Zr4NiIr (I422)
functional: r²SCAN
electrons per atom (filled shells, Zr 4d): 3.1
band centre from the Fermi level (filled shells, Zr 4d): -1.68 eV
electrons per atom (filled shells, Ni 3d): 8.8
band centre from the Fermi level (filled shells, Ni 3d): -2.18 eV
electrons per atom (filled shells, Ir 5d): 8.0
band centre from the Fermi level (filled shells, Ir 5d): -3.42 eV

potassium hafnium nitride (KHf$_2$N$_3$) (Cmcm)
functional: r²SCAN
electrons per atom (filled shells, K 3p): 6.0
band centre from the valence band top (filled shells, K 3p): -13.36 eV
electrons per atom (filled shells, Hf 5d): 2.1
band centre from the valence band top (filled shells, Hf 5d): -2.53 eV
electrons per atom (filled shells, N 2p): 4.2
band centre from the valence band top (filled shells, N 2p): -1.98 eV

KInSiS4 (Cmcm)
functional: r²SCAN+rVV10
electrons per atom (filled shells, K 3p): 6.0
band centre from the valence band top (filled shells, K 3p): -13.23 eV
electrons per atom (filled shells, In 5s): 0.9
band centre from the valence band top (filled shells, In 5s): -6.24 eV
electrons per atom (filled shells, In 5p): 1.5
electrons per atom (filled shells, Si 3p): 2.2

lanthanum osmium chloride (La$_3$OsCl$_3$) (P2$_1$/m)
functional: r²SCAN+rVV10
electrons per atom (filled shells, Cl 3p): 5.4
band centre from the Fermi level (filled shells, Cl 3p): -6.02 eV

BaGa2Se2S2 (Cccm)
functional: r²SCAN+rVV10
electrons per atom (filled shells, Ba 5p): 6.0
band centre from the valence band top (filled shells, Ba 5p): -12.03 eV
electrons per atom (filled shells, Ga 4s): 1.0
band centre from the valence band top (filled shells, Ga 4s): -6.80 eV
electrons per atom (filled shells, Ga 4p): 1.7
electrons per atom (filled shells, Se 4p): 4.7

CsRb$_4$CuO$_2$Se (P4/mmm)
functional: r²SCAN+rVV10
electrons per atom (filled shells, O 2p): 5.3
band centre from the valence band top (filled shells, O 2p): -2.25 eV
electrons per atom (filled shells, Se 4p): 5.3
band centre from the valence band top (filled shells, Se 4p): -1.50 eV

Fr2KAmCl6 (Fm-3m)
functional: r²SCAN+rVV10
electrons per atom (filled shells, K 3p): 6.0
band centre from the valence band top (filled shells, K 3p): -12.32 eV
electrons per atom (filled shells, Am 6d): 1.9
electrons per atom (filled shells, Am 5f): 6.3
band centre from the valence band top (filled shells, Am 5f): -0.63 eV
electrons per atom (filled shells, Cl 3p): 5.6

PtAuZn2 (Pmmm)
functional: r²SCAN
electrons per atom (filled shells, Pt 5d): 9.3
band centre from the Fermi level (filled shells, Pt 5d): -3.67 eV
electrons per atom (filled shells, Au 5d): 9.7
band centre from the Fermi level (filled shells, Au 5d): -5.37 eV
electrons per atom (filled shells, Zn 3d): 10
band centre from the Fermi level (filled shells, Zn 3d): -7.85 eV

2H-lead iodide (P$\bar{3}$m1)
functional: r²SCAN+rVV10
electrons per atom (filled shells, Pb 6s): 2.0
band centre from the valence band top (filled shells, Pb 6s): -6.91 eV
electrons per atom (filled shells, Pb 6p): 1.6
electrons per atom (filled shells, I 5p): 5.3
band centre from the valence band top (filled shells, I 5p): -1.55 eV

C$_{17}$H$_{13}$ClCuN$_2$O$_6$ (P$\bar{1}$)
functional: r²SCAN+rVV10
electrons per atom (filled shells, N 2p): 3.5
band centre from the valence band top (filled shells, N 2p): -5.19 eV
electrons per atom (filled shells, H 1s): 0.7
band centre from the valence band top (filled shells, H 1s): -6.24 eV
electrons per atom (filled shells, Cu 3d): 9.3
band centre from the valence band top (filled shells, Cu 3d): -2.25 eV

GeNTe (C2/m)
functional: r²SCAN+rVV10
electrons per atom (filled shells, Te 5s): 1.8
band centre from the valence band top (filled shells, Te 5s): -11.49 eV
electrons per atom (filled shells, Te 5p): 4.1
band centre from the valence band top (filled shells, Te 5p): -3.09 eV

Ba-Ca-Mg compound BaCa$_2$Mg (I4/mmm)
functional: r²SCAN
electrons per atom (filled shells, Ba 5p): 6.0
band centre from the Fermi level (filled shells, Ba 5p): -14.07 eV